First-principles data

Formula, Space group, Method, Result
VMo2, "I4/mmm, tetragonal", r2SCAN, conventional cell volume (Z = 2) 88.94 Å³
rock-salt BaO, Fm-3m, AM05, unit cell volume 169.4 Å³; number of atoms in the cell 8
PbSi3C3Sn, "Pmm2, orthorhombic", PET-OMAD-S (machine-learned potential), cell volume V 119.7 Å³; number of formula units Z 1; volume per atom 14.96 Å³
BeCd3Se4, "I-42m, tetragonal", HSE06, unit cell volume 406.2 Å³; number of atoms in the cell 16
TiIrRuAl6, "P4mm, tetragonal", r2SCAN, unit cell volume 159.6 Å³; number of formula units Z 1
Ag9NTe3, "Pm-3m, cubic", WC, unit cell volume (Z = 1) 266.2 Å³
LiYSi, "P-6m2, hexagonal", r2SCAN, cell volume (Z = 1) 59.10 Å³
MoCoSi, "P-62m, hexagonal", PBE, volume of the conventional unit cell 114.2 Å³; number of atoms in the cell 9
BiHgO2Cl, "P21/m, monoclinic", r2SCAN+rVV10, volume of the unit cell (Z = 2) 192.1 Å³; volume per atom 19.21 Å³
LiMoF6, R-3, r2SCAN, volume of the unit cell (hexagonal axes) 308.2 Å³; number of atoms in the cell 24; volume per atom 12.84 Å³
1T-TaS2, -, LDA, unit cell volume (Z = 1) 52.76 Å³; volume per atom 17.59 Å³
Sr2SnB6S12, "Cc, monoclinic", r2SCAN, cell volume V 1875 Å³; number of formula units Z 4